Computed values

Q: What does r2SCAN meta-GGA give for Mo3Mn8Ir [P3m1]?
A: The orbital-resolved DOS at E_F for Mo 4d (eV⁻¹ per Mo atom) is 0.96, the orbital-resolved DOS at E_F for Mn 3d (eV⁻¹ per Mn atom) is 0.69 and the orbital-resolved DOS at E_F for Ir 5d (eV⁻¹ per Ir atom) is 0.61.

Task: estimate the r2SCAN meta-GGA result for La5Co2Ga [I4/mcm].
Answer: orbital-resolved DOS at E_F for La 5d (eV⁻¹ per La atom) 0.61, orbital-resolved DOS at E_F for La 4f (eV⁻¹ per La atom) 0.088, orbital-resolved DOS at E_F for Co 3d (eV⁻¹ per Co atom) 0.48, orbital-resolved DOS at E_F for Ga 4s (eV⁻¹ per Ga atom) 0.023 and orbital-resolved DOS at E_F for Ga 4p (eV⁻¹ per Ga atom) 0.64

Q: What does r2SCAN meta-GGA give for orthorhombic Rh2VGe [Pmmn, #59]?
A: The orbital-resolved DOS at E_F for Rh 4d (eV⁻¹ per Rh atom) is 0.49, the orbital-resolved DOS at E_F for V 3d (eV⁻¹ per V atom) is 1.30, the orbital-resolved DOS at E_F for Ge 4s (eV⁻¹ per Ge atom) is 0.035 and the orbital-resolved DOS at E_F for Ge 4p (eV⁻¹ per Ge atom) is 0.18.

Task: estimate the r2SCAN meta-GGA result for FeCo6Ge3 [P21/m].
Answer: orbital-resolved DOS at E_F for Fe 3d (eV⁻¹ per Fe atom) 0.22, orbital-resolved DOS at E_F for Co 3d (eV⁻¹ per Co atom) 0.43, orbital-resolved DOS at E_F for Ge 4s (eV⁻¹ per Ge atom) 0.067 and orbital-resolved DOS at E_F for Ge 4p (eV⁻¹ per Ge atom) 0.16

Task: estimate the r2SCAN meta-GGA result for CaMg2In3 [P63/mmc].
Answer: orbital-resolved DOS at E_F for Ca 3d (eV⁻¹ per Ca atom) 0.41, orbital-resolved DOS at E_F for In 5s (eV⁻¹ per In atom) 0.095 and orbital-resolved DOS at E_F for In 5p (eV⁻¹ per In atom) 0.40

Task: estimate the r2SCAN meta-GGA result for monoclinic PdCuGe [C2/m, #12].
Answer: orbital-resolved DOS at E_F for Pd 4d (eV⁻¹ per Pd atom) 0.17, orbital-resolved DOS at E_F for Cu 3d (eV⁻¹ per Cu atom) 0.071, orbital-resolved DOS at E_F for Ge 4s (eV⁻¹ per Ge atom) 0.065 and orbital-resolved DOS at E_F for Ge 4p (eV⁻¹ per Ge atom) 0.27

Task: estimate the r2SCAN meta-GGA result for monoclinic LaZn11Ge [C2/m, #12].
Answer: orbital-resolved DOS at E_F for La 5d (eV⁻¹ per La atom) 0.63, orbital-resolved DOS at E_F for La 4f (eV⁻¹ per La atom) 0.14, orbital-resolved DOS at E_F for Zn 3d (eV⁻¹ per Zn atom) 0.008, orbital-resolved DOS at E_F for Ge 4s (eV⁻¹ per Ge atom) 0.058 and orbital-resolved DOS at E_F for Ge 4p (eV⁻¹ per Ge atom) 0.29

Task: estimate the r2SCAN meta-GGA result for monoclinic VMoPd3 [C2/m, #12].
Answer: orbital-resolved DOS at E_F for V 3d (eV⁻¹ per V atom) 1.36, orbital-resolved DOS at E_F for Mo 4d (eV⁻¹ per Mo atom) 1.08 and orbital-resolved DOS at E_F for Pd 4d (eV⁻¹ per Pd atom) 0.38

Task: estimate the r2SCAN+rVV10 result for monoclinic La6Se5S [C2/m, #12].
Answer: orbital-resolved DOS at E_F for La 5d (eV⁻¹ per La atom) 0.82, orbital-resolved DOS at E_F for La 4f (eV⁻¹ per La atom) 0.21, orbital-resolved DOS at E_F for Se 4p (eV⁻¹ per Se atom) 0.066 and orbital-resolved DOS at E_F for S 3p (eV⁻¹ per S atom) 0.056

Q: What does r2SCAN+rVV10 give for orthorhombic SrBi5 [Cmmm, #65]?
A: The orbital-resolved DOS at E_F for Sr 4d (eV⁻¹ per Sr atom) is 0.23, the orbital-resolved DOS at E_F for Bi 6s (eV⁻¹ per Bi atom) is 0.030 and the orbital-resolved DOS at E_F for Bi 6p (eV⁻¹ per Bi atom) is 0.48.

Q: What does r2SCAN meta-GGA give for orthorhombic Sr6CuAu2 [Pnnm, #58]?
A: The orbital-resolved DOS at E_F for Sr 4d (eV⁻¹ per Sr atom) is 0.54, the orbital-resolved DOS at E_F for Cu 3d (eV⁻¹ per Cu atom) is 0.027 and the orbital-resolved DOS at E_F for Au 5d (eV⁻¹ per Au atom) is 0.019.

Task: estimate the r2SCAN meta-GGA result for rhombohedral MgAu6Zn12 [R-3, #148].
Answer: orbital-resolved DOS at E_F for Au 5d (eV⁻¹ per Au atom) 0.045 and orbital-resolved DOS at E_F for Zn 3d (eV⁻¹ per Zn atom) 0.005